With r²SCAN with HSE06 band edges, we obtain for an interstitial hydrogen atom in cryolite-type sodium hexafluoroscandate (defect formation energy minimized over growth conditions) a formation energy with Fermi level at valence band top (charge +1) of -3.87 eV, a formation energy with Fermi level at valence band top (charge 0) of 3.41 eV and a formation energy with Fermi level at valence band top (charge -1) of 8.91 eV.

With r2SCAN, we obtain for Pt₃C [C2/m] a net magnetic moment of 0.00 μB/atom.

Calculations on InW₄Se₈ [F-43m] with r2SCAN yield a gap slope with pressure of -8.6 meV/GPa, a computed gap slope with log volume of 0.74 eV, a computed least direct gap slope with log volume of 0.94 eV, a log moment slope with log volume of 0.42 and a hydrostatic bulk modulus of 85.9 GPa.

Calculations on AcBi₂O₄Br [P4/mmm] with r2SCAN yield an electron mass (in the ab plane) of 0.23 m_e and an electron mass (along c) of 0.69 m_e.